First-principles data

Ga2Zr in Cmmm was studied in r²SCAN, where its plasma frequency along the a axis equals 4.6 eV, its ħω_p,b equals 4.5 eV and its plasma energy along the c axis equals 3.5 eV.
Sn2Au2Sr in P4/nmm was studied in r²SCAN (remark: doubtful), where its near-Fermi-level density of states (DOS, window half-width ≈ 0.2 eV) equals 0.416 states/eV per atom.
Within r2SCAN+U, K2NaFeF6 in Fm-3m is found to have an enthalpy of formation of -2.97 eV per atom.
stibnite Sb2S3 in Pnma was studied in GGA-PBEsol, where its highest vibrational frequency at Γ including longitudinal-transverse optical splitting equals 325 cm-1.
Within r2SCAN+rVV10, TbRb2SbTe4 in P2/m is found to have a conduction-band effective mass of 0.26 m_0.
K3NaAg2P2 in Pm was studied in r2SCAN+rVV10, where its enthalpy of formation equals -0.41 eV per atom.
AgTi4SnC2 in P-6m2 was studied in rev-vdW-DF2, where its near-Fermi-level density of states (DOS, window half-width ≈ 0.2 eV) equals 0.629 states/eV per atom.
Within HSE06, ordered Sr1.75Ca0.25N in R3m (remark: without LO-TO splitting) is found to have a maximum zone-center phonon frequency (no LO-TO splitting) of 424 cm-1.
A nitrogen-for-oxygen substitution in NaCaSiO4H in P2_1 (Wyckoff position 2a at (0.29, 0.69, 0.29), chemical potentials most favourable to the defect) was studied in r2SCAN with HSE06 band edges, where its formation energy with the Fermi level at midgap equals 3.21 eV.
Within r²SCAN, LaCeH4 in P4/mmm is found to have an average volume per atom of 14.7 Å³ per atom.
Y2Te2S in Ibam was studied in r2SCAN+rVV10, where its E_hull equals 60 meV per atom, its cohesive energy Ec equals 5.23 eV per atom, its D_calc equals 5.28 g/cm3 and its formation energy with SOC equals -1.866 eV per atom.
Within r2SCAN+U, Sn2NpRbBr8 in P2/m is found to have a Bader partial charge averaged over Rb sites of 0.85 e, a Bader partial charge averaged over Np sites of 2.00 e, a Bader partial charge averaged over Sn sites of 1.24 e and a Bader partial charge averaged over Br sites of -0.67 e.
Within r2SCAN with HSE06 band edges, PtGa2 on AlGaAs2(001) (remark: this method failed a lab check: a barrier's change between two contacts on one III–V crystal; this method failed a lab check: a barrier's change between two nitrides or other such compounds on Si or Ge) is found to have an electron barrier height of 1.08 eV and a hole barrier height of 0.655 eV.
InAlHgS2Te2 in C2 was studied in PET-OMAD-S (machine-learned potential), where its average volume per atom equals 28.6 Å³ per atom.
Ti6Sb2P in P-62m was studied in r²SCAN (remark: metallic, and in good metals electrons carry most of the heat), where its B/G equals 2.14, its longitudinal sound velocity equals 5.97 km s⁻¹, its transverse sound velocity equals 3.20 km s⁻¹, its mean acoustic wave velocity equals 3.58 km s⁻¹, its Debye characteristic temperature equals 411 K and its glass limit of κ_lat equals 1.0 W m⁻¹ K⁻¹.
A (101)-oriented surface of CuBTe2 in I-42d was studied in r2SCAN+rVV10, where its E_surf equals 0.66 J/m2.